PET-OMat-S (machine-learned potential) predicts that Ga4AlAsSb4 (Imm2) has a volume of the unit cell of 575.8 Å³ and a number of formula units Z of 2.
PBE predicts that Au4Pb2As2PSb (Cm) has a unit cell volume of 525.1 Å³ and a number of atoms in the cell of 20.
rVV10 gives GeTe2 (P-3m1) a cell volume (Z = 1) of 88.20 Å³ and a volume per atom of 29.40 Å³.
PET-OMAD-S (machine-learned potential) gives Ti3InN4 (Pm-3m) a cell volume V (Z = 1) of 81.57 Å³ and a volume per atom of 10.20 Å³.
r2SCAN gives Ca6PtZn5 (Cmmm) a volume of the unit cell (Z = 2) of 566.4 Å³.
r2SCAN gives Fe3Pd (Fm-3m) a volume of the conventional unit cell (16 atoms) of 206.2 Å³.
HSE12s gives Sc2Ru3Ga (Cmmm) a unit cell volume (12 atoms) of 181.4 Å³.
PBE+D3 gives Ga3AlN2As2 (Cmm2) a unit cell volume of 266.2 Å³ and a number of atoms in the cell of 16.
PBE+D3(BJ) gives Sc3B5N8 (Imm2) a unit-cell volume of 304.3 Å³ and a number of atoms in the cell of 32.
r2SCAN gives Ta2V2C3N (Fmm2) a unit cell volume of 327.5 Å³ and a number of formula units Z of 4.
r2SCAN gives Y2TaPd9 (P4/mmm) a cell volume (Z = 1) of 197.5 Å³.
PBEsol gives TaPtGe (P4/nmm) a conventional cell volume of 100.1 Å³, a number of atoms in the cell of 6 and a volume per atom of 16.68 Å³.
LAK gives HfAlGe (Cmcm) a unit cell volume of 217.4 Å³ and a number of formula units Z of 4.
PBEsol predicts that Sc2RuPd (Fm-3m) has a volume of the conventional unit cell (Z = 4) of 263.7 Å³ and a volume per atom of 16.48 Å³.
revPBE predicts that R8 Si (R-3) has a volume of the conventional unit cell (hexagonal axes, 24 atoms) of 442.2 Å³ and a volume per atom of 18.42 Å³.
rMS-RPBEl predicts that NaKSeS (P3m1) has a volume of the conventional unit cell (4 atoms) of 124.5 Å³ and a volume per atom of 31.14 Å³.
PET-OMat-S (machine-learned potential) predicts that CaMgAu2 (C2/m) has a volume of the unit cell of 178.4 Å³ and a number of formula units Z of 2.
PBEsol predicts that ordered NaBr0.25Cl0.75 (Pm-3m) has a conventional cell volume (8 atoms) of 183.5 Å³ and a volume per atom of 22.94 Å³.
PBEsol gives Nb10Mo (C2/m) a unit-cell volume of 380.0 Å³ and a number of atoms in the cell of 22.
MACE-MPA-0 (machine-learned potential) gives SnGeTe2 (R-3m) a cell volume (hexagonal axes) of 357.1 Å³ and a number of atoms in the cell of 12.
PBEsol predicts that Ge5C3 (P-4m2) has a cell volume (8 atoms) of 118.2 Å³ and a volume per atom of 14.78 Å³.
PET-MAD-S 1.6+D3(BJ) (machine-learned potential) gives rutile GeO2 a volume of the unit cell (Z = 2) of 55.46 Å³ and a volume per atom of 9.244 Å³.
r2SCAN predicts that BaSr3Cd2Sb4 (Cm) has a unit cell volume of 709.2 Å³ and a number of formula units Z of 2.
r2SCAN+rVV10 predicts that rocksalt TlCl has a unit cell volume (Z = 4) of 257.6 Å³.
r2SCAN+rVV10 predicts that MgZrTe3 (Pnma) has a cell volume (Z = 4) of 667.0 Å³.
r2SCAN+rVV10 gives ordered Mg0.125Cd0.875Te2 (P-1) a unit cell volume of 734.6 Å³, a number of atoms in the cell of 24 and a volume per atom of 30.61 Å³.
AM05 gives Ni3N (P6322) a unit cell volume (Z = 2) of 76.34 Å³.
PBEsol predicts that hcp Re (P63/mmc) has a volume of the unit cell of 29.12 Å³ and a number of atoms in the cell of 2.
PET-OMAD-S+D3(BJ) (machine-learned potential) gives MoSSe (P63mc) a cell volume V (6 atoms) of 104.4 Å³ and a volume per atom of 17.41 Å³.
r2SCAN predicts that LiBa3Nb2O5(BO3)2F (Imm2) has a cell volume V (80 atoms) of 1079 Å³ and a volume per atom of 13.49 Å³.
MACE-MPA-0 (machine-learned potential) gives Fe2PtPd2Ni2 (C2/m) a cell volume V (Z = 2) of 188.0 Å³ and a volume per atom of 13.43 Å³.
PET-OMAD-S (machine-learned potential) gives Ag3BrI2 (Imm2) a volume of the conventional unit cell of 385.2 Å³, a number of formula units Z of 2 and a volume per atom of 32.10 Å³.